[r2SCAN] Zr6GaBi in Pm-3: shortest Zr–Zr distance = 2.73 Å, NN Zr–Ga separation = 3.11 Å, NN Zr–Bi separation = 3.15 Å
[r2SCAN] Ni2PdGa in P4/mmm: shortest Ni–Ni distance = 2.58 Å, NN Pd–Ga separation = 2.58 Å
[r2SCAN] BaPtZn2Ga in Imm2: NN Pt–Ga separation = 2.55 Å, NN Pt–Zn separation = 2.61 Å, NN Ba–Zn separation = 3.41 Å
[r2SCAN] Zn2Mn6CN in P4/mmm: NN Mn–N separation = 1.96 Å, NN Mn–C separation = 1.97 Å, NN Mn–Zn separation = 2.74 Å
[r2SCAN] alpha-CsSO2F in Pnma: NN S–O separation = 1.47 Å, NN S–F separation = 1.76 Å, NN Cs–O separation = 3.11 Å
[r2SCAN+U] LiNpSn2Br8 in P2/m: NN Li–Br separation = 2.73 Å, NN Sn–Br separation = 2.84 Å, NN Np–Br separation = 2.90 Å
[r2SCAN] double perovskite ReBa2LiO6: NN Re–O separation = 1.88 Å, NN Li–O separation = 2.18 Å, NN Ba–O separation = 2.88 Å
[r2SCAN+U] Bi2CoPdO6 in P21/c: NN Pd–O separation = 2.02 Å, NN Co–O separation = 2.07 Å, NN Bi–O separation = 2.29 Å
[r2SCAN] Mn3NbHf2 in Amm2: shortest Mn–Mn distance = 2.53 Å, NN Nb–Mn separation = 2.56 Å, NN Hf–Mn separation = 2.98 Å
[r2SCAN] Mo2GaNaO8 in C2/c: NN Mo–O separation = 1.72 Å, NN Ga–O separation = 1.94 Å, NN Na–O separation = 2.37 Å
[r2SCAN+rVV10] In3ThI7 in Cm: NN Th–I separation = 3.05 Å, NN In–I separation = 3.25 Å
[r2SCAN] Li6Ac2O7 in P-1: shortest O–O distance = 1.50 Å, NN Li–O separation = 1.91 Å, NN Ac–O separation = 2.51 Å
[r2SCAN] GaCoTaLi in F-43m: NN Li–Ga separation = 2.54 Å, NN Li–Ta separation = 2.54 Å, NN Ta–Co separation = 2.54 Å
[r2SCAN] 6H-Ir2ZnBa3O9: NN Ir–O separation = 1.94 Å, NN Zn–O separation = 2.10 Å, NN Ba–O separation = 2.87 Å
[r2SCAN] PtPd3CaB in P6/mmm: NN Pd–B separation = 2.14 Å, NN Pd–Pt separation = 2.78 Å, NN Ca–Pd separation = 3.09 Å, NN Ca–Pt separation = 3.14 Å
[r2SCAN] VBaS3 in Cc: NN V–S separation = 2.14 Å, NN Ba–S separation = 3.23 Å